First-principles data

Ruddlesden-Popper distrontium titanate (I4/mmm)
functional: r2SCAN+D3
remark: of the electrons alone, at long wavelengths
refractive index: 2.13
birefringence: 0.0517

Na3Mg6Sc(PO4)6 (R-3c)
functional: r2SCAN, of the electrons alone, at long wavelengths
refractive index: 1.667
birefringence: 0.047

dolomite CaMg(CO3)2 (R-3)
functional: BLYP
remark: of the electrons alone, at long wavelengths
refractive index: 1.65
birefringence: 0.185
measured: refractive index = 1.64 (dolomite, orientation-averaged, visible, relative to air), size of the birefringence = 0.179 (dolomite, at 589 nm, uniaxial negative)

celestine (strontium sulphate)
functional: LDA
remark: of the electrons alone, at long wavelengths
refractive index: 1.71
birefringence: 0.0146
measured: refractive index = 1.62 (celestite, at 589 nm, birefringent), size of the birefringence = 0.009 (celestine, at 589 nm, gamma minus alpha)

α′-digallium trisulfide (Cc)
functional: r2SCAN, of the electrons alone, at long wavelengths
refractive index: 2.361
birefringence: 0.043
measured: size of the birefringence = 0.0239 (β, monoclinic, single crystal)